{"compound": "orthorhombic BeS2Zn", "space_group": "Pmc21, no. 26", "system": "P_S", "method": "the study of a defect (r2SCAN, along one configuration coordinate)", "defect's Huang-Rhys factor": 8.1, "room-temperature width of the acceptor's emission band [eV]": 0.37}